Computed values

Task: estimate the PBEsol result for Sr3In4Ge2 (space group C2/m, No. 12).
Answer: unit cell volume (18 atoms) 494.8 Å³

Task: estimate the optB88-vdW result for barium metaniobate (space group C2/m, No. 12).
Answer: cell volume V 284.9 Å³, number of formula units Z 2 and volume per atom 15.83 Å³

Task: estimate the SevenNet-l3i5 (machine-learned potential) result for NaCuTaNbO6 (space group R3).
Answer: unit cell volume (hexagonal axes, 30 atoms) 354.0 Å³

Task: estimate the PET-OMAD-S (machine-learned potential) result for In5BAs4Sb2 (space group P3m1, No. 156).
Answer: cell volume 334.1 Å³, number of atoms in the cell 12 and volume per atom 27.84 Å³

Q: What does PBEsol give for Ru3Ir2Ag (space group P3m1, No. 156)?
A: The unit cell volume is 84.48 Å³ and the number of atoms in the cell is 6.

Q: What does r2SCAN give for Bi3MnGe2O11 (space group Pnnn)?
A: The unit-cell volume is 762.3 Å³ and the number of atoms in the cell is 68.

Task: estimate the r²SCAN+D4 result for defect stannite zinc gallium selenide.
Answer: unit cell volume 330.9 Å³, number of formula units Z 2 and volume per atom 23.64 Å³

Q: What does PBEsol give for LaPt3Cu2 (space group P6/mmm, No. 191)?
A: The volume of the conventional unit cell is 101.8 Å³, the number of atoms in the cell is 6 and the volume per atom is 16.97 Å³.